## Hf2FePt3 (space group R-3m)
LDA results
remark: another spin order may be lower
total magnetic moment: 1.78 μB per formula unit

## GdAgTe2 (space group P-421m)
r²SCAN results
total magnetic moment: 0.00 μB per formula unit